Calculated properties

* ordered CuGa₀.₅Al₀.₅SeS (space group C2): r²SCAN+SOC spin splitting of the valence band 1 meV, VB spin-splitting coefficient α 0.09 eV Å, magnitude of the conduction-band spin splitting 0.00 meV, spin-splitting coefficient α_CB 0.07 eV Å
* CsNaPH (space group P3m1): r²SCAN+SOC spin splitting of the valence band 0.00 meV, magnitude of the conduction-band spin splitting 0.00 meV
* HgCdS2 (space group I-42d): r²SCAN+SOC spin splitting of the valence band 0.00 meV, magnitude of the conduction-band spin splitting 0.00 meV, spin-splitting coefficient α_CB 0.05 eV Å
* C10H14N8O2 (space group P-1): r²SCAN+SOC spin splitting of the valence band 0.00 meV, VB spin-splitting coefficient α 0.00 eV Å, magnitude of the conduction-band spin splitting 0.00 meV, spin-splitting coefficient α_CB 0.00 eV Å
* Rb₂Th(AsO₄)₂ (space group P2₁/c): r²SCAN+SOC spin splitting of the valence band 0.00 meV, VB spin-splitting coefficient α 0.00 eV Å, magnitude of the conduction-band spin splitting 0.00 meV, spin-splitting coefficient α_CB 0.00 eV Å
* K₄BaH₆ (space group Cmcm): r²SCAN+SOC spin splitting of the valence band 0.00 meV, VB spin-splitting coefficient α 0.00 eV Å, magnitude of the conduction-band spin splitting 0.00 meV, spin-splitting coefficient α_CB 0.00 eV Å
* Rb₂Na₂GeS₄ (space group C2/c): r²SCAN+SOC spin splitting of the valence band 0.00 meV, VB spin-splitting coefficient α 0.00 eV Å, magnitude of the conduction-band spin splitting 0.00 meV, spin-splitting coefficient α_CB 0.00 eV Å
* Ca3CdBr8 (space group R-3m): r²SCAN+SOC spin splitting of the valence band 0.00 meV, VB spin-splitting coefficient α 0.00 eV Å, magnitude of the conduction-band spin splitting 0.00 meV, spin-splitting coefficient α_CB 0.00 eV Å
* C13H12F3IN2 (space group P-1): r²SCAN+SOC spin splitting of the valence band 0.00 meV, VB spin-splitting coefficient α 0.00 eV Å, magnitude of the conduction-band spin splitting 0.00 meV, spin-splitting coefficient α_CB 0.00 eV Å
* C₂H₈CdN₄O₈Re₂S₂ (space group P-1): r²SCAN+SOC spin splitting of the valence band 0.00 meV, VB spin-splitting coefficient α 0.00 eV Å, magnitude of the conduction-band spin splitting 0.00 meV, spin-splitting coefficient α_CB 0.00 eV Å
* ordered ZnSn₀.₅Ge₀.₅N₂ (space group I-4): r²SCAN+SOC spin splitting of the valence band 0.00 meV, VB spin-splitting coefficient α 0.09 eV Å, magnitude of the conduction-band spin splitting 0.00 meV
* Li₁₄MgSi₄ (space group I-42d): r²SCAN+SOC spin splitting of the valence band 0.00 meV, magnitude of the conduction-band spin splitting 0.00 meV
* C₅H₁₁NO (space group Fdd2): r²SCAN+SOC spin splitting of the valence band 0.00 meV, magnitude of the conduction-band spin splitting 0.00 meV
* C₂₀H₂₄BrNO₃ (space group P1): r²SCAN+SOC spin splitting of the valence band 0.00 meV, magnitude of the conduction-band spin splitting 0.00 meV
* IrSi₃P₂ (space group P1): r²SCAN+SOC spin splitting of the valence band 40 meV, magnitude of the conduction-band spin splitting 3 meV, spin-splitting coefficient α_CB 0.25 eV Å
* K₂Cd₂Si₂O₇ (space group P-31m): r²SCAN+SOC spin splitting of the valence band 0.00 meV, VB spin-splitting coefficient α 0.00 eV Å, magnitude of the conduction-band spin splitting 0.00 meV, spin-splitting coefficient α_CB 0.00 eV Å
* Th₃PN₃ (space group R-3): r²SCAN+SOC spin splitting of the valence band 0.00 meV, VB spin-splitting coefficient α 0.00 eV Å, magnitude of the conduction-band spin splitting 0.00 meV, spin-splitting coefficient α_CB 0.00 eV Å
* Bi6SnTe10 (space group R-3m): r²SCAN+SOC spin splitting of the valence band 0.00 meV, VB spin-splitting coefficient α 0.00 eV Å, magnitude of the conduction-band spin splitting 0.00 meV, spin-splitting coefficient α_CB 0.00 eV Å
* Gd2S3-type Sc2O3 (space group Pnma): r²SCAN+SOC spin splitting of the valence band 0.00 meV, VB spin-splitting coefficient α 0.00 eV Å, magnitude of the conduction-band spin splitting 0.00 meV, spin-splitting coefficient α_CB 0.00 eV Å
* C₁₀H₂₁NO₇ (space group P2₁): r²SCAN+SOC spin splitting of the valence band 0.00 meV, magnitude of the conduction-band spin splitting 0.00 meV
* KSnS₄ (space group P2₁/c): r²SCAN+SOC spin splitting of the valence band 0.00 meV, VB spin-splitting coefficient α 0.00 eV Å, magnitude of the conduction-band spin splitting 0.00 meV, spin-splitting coefficient α_CB 0.00 eV Å
* C11H11NO6 (space group P-1): r²SCAN+SOC spin splitting of the valence band 0.00 meV, VB spin-splitting coefficient α 0.00 eV Å, magnitude of the conduction-band spin splitting 0.00 meV, spin-splitting coefficient α_CB 0.00 eV Å
* C5H5Cl2Ru (space group C2/c): r²SCAN+SOC spin splitting of the valence band 0.00 meV, VB spin-splitting coefficient α 0.00 eV Å, magnitude of the conduction-band spin splitting 0.00 meV, spin-splitting coefficient α_CB 0.00 eV Å
* C10H2Ag4O8 (space group P21/c): r²SCAN+SOC spin splitting of the valence band 0.00 meV, VB spin-splitting coefficient α 0.00 eV Å, magnitude of the conduction-band spin splitting 0.00 meV, spin-splitting coefficient α_CB 0.00 eV Å